Simulation summary

Compound; Symmetry; Case; Theory; Remark; Result
Cs3MgMn2Cl9; R3m; -; r²SCAN+U+rVV10; -; "NN Mg–Cl separation 2.49 Å; NN Mn–Cl separation 2.51 Å; NN Cs–Cl separation 3.61 Å"
Ti₄BN₂; C2/m; -; r²SCAN; -; enthalpy of formation -1.4 eV/atom
CuPt-ordered GaAlAs₂; R3m; -; r²SCAN; -; "thermal expansion contribution to the band gap temperature coefficient at 300 K -0.09 meV/K; lattice expansion contribution to the zero-point renormalization of the band gap -27 meV; lattice-expansion term of the band-gap renormalisation at 300 K -40 meV"
MgTi₂NiIr₂Al₂; P4̄m2; -; r²SCAN; -; "3d orbital population per Ti atom (occupied states) 3.0; occupied Ti 3d band center relative to the valence band maximum -2.27 eV; 3d orbital population per Ni atom (occupied states) 8.8; occupied Ni 3d band center relative to the valence band maximum -2.61 eV; 5d orbital population per Ir atom (occupied states) 8.1; occupied Ir 5d band center relative to the valence band maximum -3.39 eV"
InSnBi; Cm; -; SOGGA11; -; mean atomic volume 28 Å3/atom
FeCo₆Ni₅; Immm; (0 0 1) facet, 15.5 Å thick layer; r²SCAN; -; net magnetic moment μ 1.5 μ_B/atom
BaSr4Fe5O15; Cmmm; -; r²SCAN+U; -; DOS(EF) 0.12 per eV per atom
YbHgF₄; P4/mmm; -; r²SCAN; -; net magnetic moment μ 0.1 μ_B/atom
Ba₆Rh₂IBr₃; C2/m; -; r²SCAN+rVV10; -; "plasma frequency 2.00 eV; Fermi-surface rms average of vF 3.15 ×10⁵ m/s; ρ0λ product 41.2 ×10⁻¹⁶ Ω m²; lowest plasma frequency ωp 0.64 eV; plasma frequency along the direction where it is highest 3.17 eV; ρ0λ along the best axis 17.1 ×10⁻¹⁶ Ω m²"
ZnSiAsP; I2₁2₁2₁; -; HSE; -; "computed lowest direct bandgap 1.87 eV; computed energy gap including spin-orbit interaction 1.77 eV"
CuVO(SeO3)2; P21/c; -; r²SCAN+rVV10; -; "3d orbital population per Cu atom (occupied states) 9.2; occupied Cu 3d band center relative to the valence band maximum -2.74 eV; 3d orbital population per V atom (occupied states) 3.0; occupied V 3d band center relative to the valence band maximum -3.50 eV; 4p orbital population per Se atom (occupied states) 2.0; occupied Se 4p band center relative to the valence band maximum -6.49 eV"
Li₄YNp₃Se₈; R3̄m; -; r²SCAN; -; "NN Li–Se separation 2.86 Å; NN Y–Se separation 2.88 Å; NN Np–Se separation 2.93 Å"
GeSeBr₂; Pnna; -; r²SCAN+rVV10 shifted to the HSE06 gap; -; "refractive index na at 589 nm 2.21; nb(589 nm) 2.19; refractive index along the c axis at 589 nm 2.14"
Ba₄Ru₃O₁₀; Cmce; -; r²SCAN; -; "avg. Bader charge (Ba) 1.60 e; avg. Bader charge (Ru) 1.72 e; avg. Bader charge (O) -1.16 e"
4H-SiC/Zr₀.₈Ca₀.₂O₁.₈ interface; -; -; r²SCAN with hybrid band edges; "a learned potential made the glass; this method failed a lab check: barrier for electrons"; conduction band offset Ec(Zr₀.₈Ca₀.₂O₁.₈) − Ec(4H-SiC) 0.526 eV
K₂Na₂GeO₄; C2/m; -; DFT-LDA; doubtful; hole eff. mass (directional harmonic avg.) 0.999 m0